Calculated properties

Compound, Symmetry, Theory, Plasma energy in r2SCAN [eV], Resistivity at 300 K of a square wire 8 nm wide in r2SCAN [μΩ cm], Phonon-limited resistivity at 77 K by Ziman's formula in r2SCAN [μΩ cm], Drude lifetime of the electrons at 300 K in r2SCAN [fs], Rise of the phonon-limited resistivity with temperature at 300 K in r2SCAN [% per K], Ratio of the highest to the lowest resistivity by direction in r2SCAN
Nd5Sb3, #193, DFT (r2SCAN), 2.80, 47.1, 14.43, 8.9, 0.345, 2.90